DFT results

Pd2SbTe2 homobilayer | r2SCAN+rVV10 | normal stiffness Kn 116.3 GPa/nm | in-plane interlayer spring constant per unit area (k∥) 52.8 GPa/nm | vdW gap between facing atomic planes 2.467 Å
RuOCl2 homobilayer | r2SCAN+rVV10 (remark: this method failed a lab check: normal stiffness) | normal stiffness Kn 50.9 GPa/nm